DFT results

CuNiNb₆ (space group I4/mmm, no. 139) was studied in DFT-PBEsol, where its volume of the conventional unit cell (Z = 2) equals 254.9 Å³.

Within DFT-r2SCAN, FeB (space group I4₁/amd, no. 141) is found to have a cell volume (Z = 8) of 130.6 Å³.